Computed values

PET-MAD-S 1.6 (machine-learned potential) predicts that Al3 Ga1 In1 P5 in Imm2 has a unit cell volume of 428.6 Å³ and a number of formula units Z of 2.